Simulation summary

DFT (r2SCAN) gives CaScZr<sub>2</sub>N<sub>4</sub> in No. 74 an unscreened free-electron (Drude) plasma energy of 4.68 eV, a lowest unscreened intraband plasma energy over electric-field directions of 4.49 eV, a lowest plasmon frequency of 1.72 eV, a spectral width of the transmission window above the plasmon of 0.84 eV, a solar absorptivity of the opaque material of 54 % and a visible light transmittance of a 10 nm film of 90 %. r2SCAN+rVV10 with HSE06 band edges predicts that ZnSe (110) (F-43m) on CuBr (110) (F-43m) has a valence-band edge of ZnSe above that of CuBr of -0.381 eV and a conduction-band edge of ZnSe above that of CuBr of -0.226 eV. DFT (r2SCAN) gives Sr<sub>2</sub>PdAl<sub>3</sub> in No. 8 a calculated bandgap of 0.00 eV. DFT (r2SCAN) predicts that TmRhAl in No. 62 has a reflectance at a wavelength of 450 nm of 56 %, a reflectance at a wavelength of 550 nm of 50 %, a reflectance at a wavelength of 633 nm of 56 % and a reflectance at a wavelength of 650 nm of 58 %.